First-principles data

hexagonal AuEuSb (space group P6_3/mmc, hexagonal) was studied in RPBE, where its conventional cell volume equals 170.7 Å³ and its number of atoms in the cell equals 6.
L12 AuCu3 was studied in DFT-r2SCAN, where its conventional cell volume equals 52.00 Å³ and its number of atoms in the cell equals 4.
Within DFT-r2SCAN, tetragonal Ag4CsKRb2Te4 (space group I4mm, tetragonal) is found to have a conventional cell volume of 797.8 Å³ and a number of formula units Z of 2.
Within DFT-r2SCAN, tetragonal GeO4Sr2 (space group I4/mmm, tetragonal) is found to have a conventional cell volume (Z = 2) of 181.6 Å³.
monoclinic Mg2MoSe8W (space group C2, monoclinic) was studied in rVV10, where its conventional cell volume (24 atoms) equals 607.9 Å³.
rhombohedral AsInTeZn (space group R3m, rhombohedral) was studied in PET-OMAD-S (machine-learned potential), where its conventional cell volume (hexagonal axes) equals 338.4 Å³, its number of formula units Z equals 3 and its volume per atom equals 28.20 Å³.
tetragonal Cr5Rb6S8 (space group I4mm, tetragonal) was studied in DFT-r2SCAN, where its conventional cell volume (38 atoms) equals 1050 Å³.
orthorhombic As3Sc4Se (space group Cmmm, orthorhombic) was studied in DFT-r2SCAN, where its conventional cell volume (Z = 2) equals 327.4 Å³.
tetragonal N2YZr (space group P4/mmm, tetragonal) was studied in rMS-RPBEl, where its conventional cell volume equals 53.12 Å³ and its number of atoms in the cell equals 4.
Within DFT-r2SCAN, spinel Hf3N4 is found to have a conventional cell volume (Z = 8) of 739.2 Å³.
Within DFT-PBEsol, tetragonal C2La (space group I4/mmm, tetragonal) is found to have a conventional cell volume of 98.82 Å³ and a number of formula units Z of 2.
Within HISS+SOC, Sc4GaPS2 (space group P2/m) is found to have a conventional cell volume (8 atoms) of 150.1 Å³ and a volume per atom of 18.76 Å³.
Within DFT-r2SCAN, rhombohedral As5Cr3EuTi (space group R-3m, rhombohedral) is found to have a conventional cell volume (hexagonal axes, Z = 12) of 2242 Å³.
B2 ClCs was studied in DFT-PBE, where its conventional cell volume equals 74.04 Å³ and its number of atoms in the cell equals 2.
Within rev-vdW-DF2, monoclinic Hf2NbSe6 (space group C2/m, monoclinic) is found to have a conventional cell volume of 437.0 Å³ and a number of atoms in the cell of 18.
tetragonal LaNNiSi (space group P4/nmm, tetragonal) was studied in DFT-HSE06, where its conventional cell volume (Z = 2) equals 120.7 Å³.